With r²SCAN, we obtain for IrSn2 [Fm-3m] an elastic constant C$_{11}$ of 185 GPa, an elastic constant C$_{12}$ of 102 GPa and an elastic constant C$_{44}$ of 30.2 GPa.

Calculations on the Ba-Mg-Pt compound BaMg$_5$Pt$_2$ [Immm] with r²SCAN yield an elastic constant C$_{11}$ of 71.4 GPa, an elastic constant C$_{12}$ of 35.5 GPa, an elastic constant C$_{13}$ of 30.0 GPa, an elastic constant C$_{22}$ of 97.2 GPa, an elastic constant C$_{23}$ of 32.1 GPa and an elastic constant C$_{33}$ of 65.4 GPa.

With r²SCAN, we obtain for La2Al4O9 [Pbam] an elastic constant C$_{11}$ of 242 GPa, an elastic constant C$_{12}$ of 101 GPa, an elastic constant C$_{13}$ of 76.5 GPa, an elastic constant C$_{22}$ of 216 GPa, an elastic constant C$_{23}$ of 74.2 GPa and an elastic constant C$_{33}$ of 262 GPa.

Calculations on Pt2B [P21/c] with r²SCAN yield an elastic constant C$_{46}$ of -0.1 GPa.

Calculations on Sr(VO)2(PO4)2·4H2O [Cc] with r²SCAN+U yield an elastic constant C$_{11}$ of 158 GPa, an elastic constant C$_{12}$ of 76.8 GPa, an elastic constant C$_{13}$ of 41.2 GPa, an elastic constant C$_{22}$ of 157 GPa, an elastic constant C$_{23}$ of 42.1 GPa and an elastic constant C$_{33}$ of 109 GPa.

Calculations on the Sr-Ni-Zn compound SrNi$_4$Zn$_8$ [I4/mmm] with r²SCAN yield an elastic constant C$_{11}$ of 202 GPa, an elastic constant C$_{12}$ of 50.0 GPa, an elastic constant C$_{13}$ of 64.5 GPa, an elastic constant C$_{33}$ of 207 GPa, an elastic constant C$_{44}$ of 25.5 GPa and an elastic constant C$_{66}$ of 19.7 GPa.

Calculations on C$_{14}$H$_{14}$OSe [P-1] with r²SCAN+rVV10 yield an elastic constant C$_{44}$ of 6.2 GPa, an elastic constant C$_{55}$ of 7.2 GPa, an elastic constant C$_{66}$ of 6.7 GPa, an elastic constant C$_{14}$ of -2.0 GPa, an elastic constant C$_{15}$ of 2.0 GPa and an elastic constant C$_{16}$ of 0.4 GPa.

Calculations on zinc beryllium oxide (ZnBe$_3$O$_4$) [I-42m] with r²SCAN yield an elastic constant C$_{11}$ of 312 GPa, an elastic constant C$_{12}$ of 150 GPa, an elastic constant C$_{13}$ of 155 GPa, an elastic constant C$_{33}$ of 275 GPa, an elastic constant C$_{44}$ of 156 GPa and an elastic constant C$_{66}$ of 155 GPa.